- I-4 Cu2ZnSnS4(100) on Cmcm Ta3N5(110): r²SCAN+rVV10 with HSE06 band edges valence offset (film less substrate) 1.28 eV, conduction offset (film less substrate) 0.37 eV
- Ti<sub>2</sub>GeO<sub>6</sub> [P4<sub>2</sub>/mnm, #136], Sb atom occupying a Ti lattice site, 1 out of 8: DFT (PBEsol) substitution energy 5.42 eV
- ordered In<sub>0.5</sub>Ga<sub>0.5</sub>AlO<sub>3</sub> [R-3, #148], Cd atom occupying an In lattice site, 1 out of 4: DFT-LDA (remark: doubtful: it includes the strain energy of another functional's geometry) substitution energy 2.97 eV
- SnIn<sub>2</sub>Cu<sub>2</sub> [C2/c, #15]: DFT (r2SCAN) absorption of a small sphere in water (400 to 700 nm) 8.6 μm²/μm³, absorption of a small sphere in water (700 to 1350 nm) 2.2 μm²/μm³
- Y4ZnIn [P4/mmm]: DFT (r2SCAN) quadrupole coupling size (In) 145 MHz, highest NQR line (In) 24.2 MHz
- NaYS<sub>2</sub> (sodium yttrium sulfide) [R-3m, #166]: r²SCAN+rVV10 energy of formation -2.16 eV/atom
- RhTaGe [Pnma, #62]: DFT (r2SCAN) mean Bader charge (Ta) 1.32 e, mean Bader charge (Rh) -0.84 e, mean Bader charge (Ge) -0.47 e
- H-LaBO3 [P21/m], interstitial H: r²SCAN with HSE06 band edges transition level above valence band (+1/-1) 3.24 eV, transition level below conduction band (+1/-1) 3.02 eV
- Pb (001)/TaN-terminated TaN (0001) (ε-TaN type) interface: r²SCAN+rVV10 work of separation 1.08 J/m², work of adhesion (at most twice the metal's surface energy) 0.93 J/m², contact angle 0 degrees, spacing 2.37 Å
- C<sub>22</sub>H<sub>24</sub>N<sub>4</sub>NiO<sub>8</sub> [P-1, #2], neutral O-site vacancy, Wyckoff position 2i (0.16, 0.53, 0.09), O-rich limit: r²SCAN+rVV10 unrelaxed formation energy 6.38 eV, change of net moment 0.0 μB
- YVO<sub>4</sub> (yttrium vanadate) [I4<sub>1</sub>/amd, #141]: PBE+U highest phonon at Γ with LO-TO splitting 928 cm⁻¹
- Mn<sub>3</sub>(PO<sub>4</sub>)<sub>2</sub> (trimanganese bis(orthophosphate)) [P2<sub>1</sub>/c, #14]: r²SCAN+U elastic constant (C11) 162 GPa, elastic constant (C12) 74.0 GPa, elastic constant (C13) 56.2 GPa, elastic constant (C22) 119 GPa, elastic constant (C23) 42.8 GPa, elastic constant (C33) 75.4 GPa
- (011) Nb<sub>3</sub>AgO<sub>8</sub> surface [Ibam, #72], top layer O, then O, from the bulk band edges: DFT (r2SCAN) surface ionization energy 7.48 eV
- TiCuPSe<sub>5</sub> [P-1, #2], Br atom occupying a Se lattice site, atomic position 2i: 0.06, 0.23, 0.53: hybrid DFT (HSE06) transition level above valence band (+1/0) 0.15 eV, transition level below conduction band (+1/0) 0.78 eV
- Au<sub>8</sub>Pt<sub>3</sub> [C2/m, #12]: DFT (r2SCAN) density 19.33 g/cm³, mean distance to the nearest neighbour 2.852 Å, lattice constant a 9.049 Å, lattice constant b 4.102 Å, lattice constant c 10.40 Å, β of the conventional cell 105.9 °
- Pb<sub>4</sub>GeS<sub>2</sub>Se<sub>3</sub> [R-3m, #166], -1.5% isotropic strain within the (11-20) plane: HISS theoretical smallest direct gap 0.735 eV